{"compound": "anti-ReO3-type Na3N", "method": "WC", "cell volume V (4 atoms) [Å³]": 104.6}
{"compound": "Na4Ce3TbS8", "space_group": "R-3m", "method": "r²SCAN", "unit cell volume (hexagonal axes) [Å³]": 1171, "number of atoms in the cell": 48, "volume per atom [Å³]": 24.39}